Calculations on LiBa3SbO6 (space group R-3c) with r²SCAN yield an isochoric heat capacity C_V at T = 50 K of 60 J/(mol K), an isochoric heat capacity C_V at T = 100 K of 126 J/(mol K), an isochoric heat capacity C_V at T = 200 K of 199 J/(mol K), an isochoric heat capacity C_V at T = 298 K of 232 J/(mol K), an isochoric heat capacity C_V at T = 600 K of 262 J/(mol K) and an isochoric heat capacity C_V at T = 1000 K of 270 J/(mol K).

With r²SCAN, we obtain for KNO2 (space group Cm) an isochoric heat capacity C_V at T = 50 K of 33.2 J/(mol K), an isochoric heat capacity C_V at T = 100 K of 58.0 J/(mol K), an isochoric heat capacity C_V at T = 200 K of 70.8 J/(mol K), an isochoric heat capacity C_V at T = 298 K of 76.4 J/(mol K), an isochoric heat capacity C_V at T = 600 K of 88.0 J/(mol K) and an isochoric heat capacity C_V at T = 1000 K of 94.4 J/(mol K). Experimentally, KNO2 (rhombic) has a heat capacity of 25.67 cal/(mol K) (298 K).

Calculations on LaIr2As2 (space group P4/nmm) with r²SCAN yield an isochoric heat capacity C_V at T = 50 K of 45.5 J/(mol K), an isochoric heat capacity C_V at T = 100 K of 87.5 J/(mol K), an isochoric heat capacity C_V at T = 200 K of 112.5 J/(mol K), an isochoric heat capacity C_V at T = 298 K of 119.0 J/(mol K), an isochoric heat capacity C_V at T = 600 K of 123.0 J/(mol K) and an isochoric heat capacity C_V at T = 1000 K of 124.0 J/(mol K).

With r²SCAN, we obtain for LaNi4Si (space group Cmmm) an isochoric heat capacity C_V at T = 50 K of 36.0 J/(mol K), an isochoric heat capacity C_V at T = 100 K of 88.2 J/(mol K), an isochoric heat capacity C_V at T = 200 K of 127.8 J/(mol K), an isochoric heat capacity C_V at T = 298 K of 139.2 J/(mol K), an isochoric heat capacity C_V at T = 600 K of 147.0 J/(mol K) and an isochoric heat capacity C_V at T = 1000 K of 148.8 J/(mol K).